DFT results

| formula | symmetry | method | result |
|---|---|---|---|
| NbNiGe | I4/mmm | GGA-PBEsol | direction-averaged ρλ 15.69 10⁻¹⁶ Ω m²; basal-plane ρλ 19.20 10⁻¹⁶ Ω m²; bulk resistivity × MFP, c direction 11.49 10⁻¹⁶ Ω m²; relative energy vs. the P4/nmm polymorph -1.24 meV/atom; νH 0.292; polycrystalline longitudinal sound velocity 6.153 km/s |
| CaPdTe | P-6m2 | GGA-PBEsol | direction-averaged ρλ 43.32 10⁻¹⁶ Ω m²; basal-plane ρλ 50.14 10⁻¹⁶ Ω m²; bulk resistivity × MFP, c direction 34.06 10⁻¹⁶ Ω m²; νH 0.346; polycrystalline longitudinal sound velocity 3.883 km/s; polycrystalline transverse sound velocity 1.883 km/s |